Simulation summary

We ran r2SCAN meta-GGA on Lu$_{3}$RhAg$_{2}$Sn$_{3}$ (#189) and found that its unit cell volume (9 atoms) is 193.7 Å³. When CuAu-ordered GaP$_{0.5}$As$_{0.5}$ (#115) is calculated with DFT-LDA, the unit cell volume is 83.06 Å³, the number of atoms in the cell is 4 and the volume per atom is 20.76 Å³. When Hf$_{3}$Zr$_{4}$P$_{8}$ (#12) is calculated with r2SCAN meta-GGA, the unit cell volume is 576.3 Å³ and the number of formula units Z is 2. We ran LAK on Hg$_{2}$C (#225) and found that its unit cell volume (12 atoms) is 239.6 Å³ and its volume per atom is 19.97 Å³. We ran r2SCAN meta-GGA on Ba$_{3}$Mg$_{3}$CuAu$_{2}$ (#189) and found that its unit cell volume (9 atoms) is 263.7 Å³. We ran r2SCAN meta-GGA on Ta$_{2}$VCAs (#63) and found that its unit cell volume (20 atoms) is 276.8 Å³. When ZrNbVW (#216) is calculated with DFT (PBEsol), the unit cell volume is 266.4 Å³ and the number of formula units Z is 4. We ran EAM (force field) on NiAg (#166) and found that its unit cell volume (hexagonal axes) is 87.31 Å³ and its number of formula units Z is 3. We ran DFT (PBEsol) on Ta$_{2}$HfSiC$_{4}$ (#156) and found that its unit cell volume (8 atoms) is 107.2 Å³ and its volume per atom is 13.40 Å³. When Ca$_{4}$ZnCu$_{5}$Sn$_{2}$ (#38) is calculated with r2SCAN meta-GGA, the unit cell volume (Z = 2) is 465.3 Å³. We ran r2SCAN meta-GGA on Tl2NbV5O16 (P21/m) and found that its unit cell volume (48 atoms) is 700.8 Å³ and its volume per atom is 14.60 Å³. When FeCo$_{3}$S$_{8}$ (#148) is calculated with PET-OMat-S (machine-learned potential), the unit cell volume (hexagonal axes) is 494.2 Å³ and the number of atoms in the cell is 36. We ran r2SCAN meta-GGA on Al and found that its unit cell volume is 64.04 Å³ and its number of atoms in the cell is 4. When BaIrAl$_{2}$In$_{2}$ (#26) is calculated with HSE06 hybrid DFT, the unit cell volume (Z = 2) is 281.2 Å³. When Pd$_{5}$AlGe (#123) is calculated with r2SCAN meta-GGA, the unit cell volume is 107.0 Å³ and the number of atoms in the cell is 7. We ran r2SCAN meta-GGA on Y2AgCd (P4/mmm) and found that its unit cell volume (4 atoms) is 99.80 Å³. When Ti$_{2}$MoAl$_{5}$ (#25) is calculated with rev-vdW-DF2, the unit cell volume is 124.5 Å³ and the number of atoms in the cell is 8. When Mg$_{3}$AuZn$_{2}$ (#123) is calculated with DFT (PBEsol), the unit cell volume (Z = 1) is 103.6 Å³ and the volume per atom is 17.27 Å³. When MgNi$_{7}$B$_{3}$ (#141) is calculated with r2SCAN meta-GGA, the unit cell volume is 841.3 Å³ and the number of formula units Z is 8. We ran r2SCAN meta-GGA on L10 FePt (P4/mmm) and found that its unit cell volume (Z = 1) is 27.80 Å³. We ran HSE06 hybrid DFT on CaCu2SiS4 (I-42m) and found that its unit cell volume is 319.9 Å³, its number of atoms in the cell is 16 and its volume per atom is 20.00 Å³. We ran MACE-MPA-0 (machine-learned potential) on LiCa$_{4}$TaNb$_{2}$O$_{12}$ (#139) and found that its unit cell volume is 517.2 Å³ and its number of formula units Z is 2. We ran r2SCAN meta-GGA on LiPt$_{3}$P (#189) and found that its unit cell volume is 233.1 Å³ and its number of atoms in the cell is 15. When Ni$_{2}$Ga$_{2}$Sn (#164) is calculated with DFT-LDA, the unit cell volume is 73.31 Å³ and the number of atoms in the cell is 5.